DFT results

BiFeO6Pt (P-31c) by r2SCAN+U => logarithmic volume derivative of the magnetic moment -0.05, bulk modulus 137 GPa
FeNi2 (C2/m) by r2SCAN => logarithmic volume derivative of the magnetic moment 0.50, bulk modulus 201 GPa
CoGd2Si2 (C2/m) by r2SCAN => logarithmic volume derivative of the magnetic moment 0.31, bulk modulus 88.0 GPa
CuMn2O5 (Cc) by r2SCAN+U => logarithmic volume derivative of the magnetic moment 0.80, bulk modulus 188 GPa
CrMnV2 (Fm-3m) by r2SCAN => logarithmic volume derivative of the magnetic moment 3.34, bulk modulus 119 GPa
Ba2Ca6Pt (Fm-3m) by r2SCAN => logarithmic volume derivative of the magnetic moment 5.48, bulk modulus 15.2 GPa
CFe3Sc (Pm-3m) by r2SCAN => logarithmic volume derivative of the magnetic moment 2.29, bulk modulus 109 GPa
FeMn2V3 (P4/mmm) by r2SCAN => logarithmic volume derivative of the magnetic moment 1.64, bulk modulus 97.9 GPa
Yb4Ge3O9F6 (Cmcm) by r2SCAN => logarithmic volume derivative of the magnetic moment 0.01, bulk modulus 139 GPa
GeMnRh (Ima2) by r2SCAN => logarithmic volume derivative of the magnetic moment 0.41, bulk modulus 153 GPa
Cr2Ir3Rh3 (P-6m2) by r2SCAN => logarithmic volume derivative of the magnetic moment 2.73, bulk modulus 266 GPa
Sc3Co8In (P3m1) by r2SCAN => logarithmic volume derivative of the magnetic moment 0.98, bulk modulus 134 GPa
In3N2Sr7 (Cmmm) by r2SCAN => logarithmic volume derivative of the magnetic moment 0.08, bulk modulus 37.0 GPa
Al2Tb3 (P42/mnm) by r2SCAN (remark: 4f moments left out) => logarithmic volume derivative of the magnetic moment 0.46, bulk modulus 61.1 GPa
Fe3GaGe2Zr3 (P-62m) by r2SCAN => logarithmic volume derivative of the magnetic moment 0.92, bulk modulus 134 GPa
B2CoNb2 (Immm) by r2SCAN => logarithmic volume derivative of the magnetic moment 6.73, bulk modulus 257 GPa
NbNi9Cu2 (P4/mmm) by r2SCAN => logarithmic volume derivative of the magnetic moment 1.00, bulk modulus 212 GPa
As2CuLa2MnO2 (P-4m2) by r2SCAN => logarithmic volume derivative of the magnetic moment 0.28, bulk modulus 76.5 GPa
Sc2ZrP (Cmcm) by r2SCAN => logarithmic volume derivative of the magnetic moment 1.04, bulk modulus 95.3 GPa
PrS3Yb (Cmcm) by r2SCAN (remark: 4f moments left out) => logarithmic volume derivative of the magnetic moment -0.41, bulk modulus 74.7 GPa
Mn3SiTa2 (P63/mmc) by r2SCAN => logarithmic volume derivative of the magnetic moment 2.30, bulk modulus 201 GPa
Co2O5P (C2/c) by r2SCAN+U => logarithmic volume derivative of the magnetic moment 0.15, bulk modulus 155 GPa
Nd3Tl (Pm-3m) by r2SCAN (remark: 4f moments left out) => logarithmic volume derivative of the magnetic moment 3.93, bulk modulus 42.2 GPa
La3AuGe3 (Imm2) by r2SCAN => logarithmic volume derivative of the magnetic moment -0.34, bulk modulus 71.5 GPa